{"compound": "MoCd2NaF8", "space_group": "Cmmm, no. 65", "method": "r2SCAN+U", "net moment [μB per atom]": 0.2}
{"compound": "2-MnP4", "space_group": "P-1, no. 2", "method": "MS2", "net moment [μB per atom]": 0.0}
{"compound": "PtPdCo6Ti8", "space_group": "P2/m, no. 10", "method": "AM05", "net moment [μB per atom]": 0.2}
{"compound": "SnNbF6", "space_group": "P-1", "method": "r2SCAN+rVV10", "remark": "the magnetic order is undecided", "net moment [μB per atom]": 0.1}
{"compound": "BiLi5", "space_group": "P-3m1, no. 164", "method": "DFT-r2SCAN", "net moment [μB per atom]": 0.0}
{"compound": "Cr2FeGaN", "space_group": "P4/mmm", "system": "+1.2% biaxial strain in the (001) plane", "method": "DFT-PBEsol", "net moment [μB per atom]": 0.3}
{"compound": "Fe2OF3", "space_group": "Cmcm, no. 63", "method": "r2SCAN+U", "net moment [μB per atom]": 0.2}
{"compound": "antiperovskite AuRb3O", "space_group": "Pm-3m, no. 221", "method": "DFT-r2SCAN", "net moment [μB per atom]": 0.0}
{"compound": "SnAg2Te3", "space_group": "P-3m1, no. 164", "method": "r2SCAN+rVV10", "net moment [μB per atom]": 0.0}
{"compound": "W4H3", "space_group": "I-43d, no. 220", "method": "DFT-r2SCAN", "net moment [μB per atom]": 0.0}
{"compound": "NbCo", "space_group": "Pnma", "method": "DFT-r2SCAN", "net moment [μB per atom]": 0.0}
{"compound": "Cu12Sb4S13", "space_group": "I-43m", "method": "revTPSS", "net moment [μB per atom]": 0.1}